First-principles data

Crystal & Symmetry & System & Theory & Remark & Result & measured \\
\hline
Al$_2$Ba$_2$NaH$_{11}$ & I4/mmm, tetragonal & - & r2SCAN shifted to the HSE06 gap & - & n(0) 1.86; clamped-ion dielectric permittivity ε(∞) 3.45; n at 589 nm 1.92; Δn (long-wavelength limit) 0.041; birefringence Δn at 589 nm 0.052; ν$_d$ 21 & - \\
NpCa$_3$O$_6$ & R$\bar{3}$, rhombohedral & - & r2SCAN & - & energy separation to the next valence band of the same spin 0.80 eV; absolute energy difference between the majority- and minority-spin VBMs 0.01 eV & - \\
SrCe2O4 & Cmcm & - & r2SCAN & - & bulk modulus B 98 GPa & - \\
ScVO$_5$P & C2/c, monoclinic & - & r2SCAN+U & - & calculated direct band gap 1.74 eV & - \\
Cd$_{0.5}$Zn$_{0.5}$S/Ge heterostructure, pseudomorphic on GaAs(110) & - & - & HSE06 + spin-orbit coupling & - & valence band step from Ge to Cd0.5Zn0.5S -2.034 eV; calculated E$_g$(Cd0.5Zn0.5S) 2.542 eV; calculated E$_g$(Ge) 0.711 eV & - \\
amorphous aluminum-nitrogen-oxygen (42.9 at.% Al, 14.3 at.% N and 42.9 at.% O) & - & hydrogen atom occupying an oxygen site & HSE06 & this method missed its lab check in oxides; a learned potential made the glass & trap level σ over sites (vertical transition 0 → +1, energies from E$_v$) 0.37 eV & - \\
RuAl (110)–monolayer α-In$_2$Se$_3$ (octahedral In down) interface & - & - & r2SCAN+rVV10 with HSE06 band edges & the sheet didn't stay whole; this method failed a lab check: a barrier's change between two contacts, against spectra & n-type Schottky barrier -0.272 eV; p-type Schottky barrier 1.81 eV & - \\
KF (100) [Fm$\bar{3}$m]/AlGa$_3$N$_4$ (010) [Cm] [wurtzite (11-20)] junction & - & - & r2SCAN+rVV10 with HSE06 band edges & - & valence band step from AlGa$_3$N$_4$ to KF -4.46 eV; conduction band step from AlGa$_3$N$_4$ to KF 0.20 eV & - \\
Sn$_4$Ir$_2$Ni & R$\bar{3}$m, rhombohedral & - & r2SCAN & - & resistivity × MFP, worst axis 53.2 ×10⁻¹⁶ Ω m² & - \\
RhTa$_6$Sb & Pm$\bar{3}$, cubic & - & r2SCAN & - & electronic DOS at the Fermi energy 1.15 per eV per atom & - \\
InMnN$_2$ & I$\bar{4}$2d, tetragonal & - & HSE06 & - & calculated bandgap energy 0.00 eV & - \\
FeSbSe & P2$_1$/c, monoclinic & chlorine atom occupying a selenium lattice site, at the allowed chemical potentials that minimize its formation energy & r2SCAN with HSE06 band edges & - & ΔH$_f$ (E$_F$ = E$_{VBM}$ + E$_g$/2) 1.26 eV & - \\
HfSrO$_3$ & P6$_3$mc, hexagonal & pressure: 15 GPa & r2SCAN & - & lattice constant a 5.413 Å; c-axis lattice parameter 5.341 Å; density 7.696 g cm⁻³; mean nearest-neighbour (NN) spacing 2.145 Å; average of the 6 shortest interatomic distances from the Hf site 2.050 Å & HfSrO3 (perovskite) at ambient pressure: density 7.74 g/cm³ (from unit-cell volume) \\
GaIn$_2$Sr$_4$ & R$\bar{3}$m, rhombohedral & - & r2SCAN & - & electric field gradient V$_{zz}$ at In -1.50 ×10²¹ V/m²; asymmetry parameter η of the In EFG tensor 0.00; magnitude of the In quadrupole coupling constant 28.0 MHz; highest In NQR frequency 4.66 MHz; electric field gradient V$_{zz}$ at Ga 0.04 ×10²¹ V/m²; asymmetry parameter η of the Ga EFG tensor 0.00 & - \\
Mg$_2$K$_3$SbO$_6$ & C2/m, monoclinic & - & r2SCAN & - & formation energy -2.13 eV per atom & - \\
interstitial O at the CoSi$_2$(001)/Si(001) interface with half a monolayer of Co & - & 1.69 x 10^14 cm^-2 & r2SCAN & the contact is strongly strained; an idealized interface; this method failed its lab check & segregation energy relative to bulk silicon -0.49 eV; impurity segregation energy (interface minus bulk CoSi$_2$) -1.74 eV; partition energy in CoSi$_2$ relative to Si 1.25 eV & - \\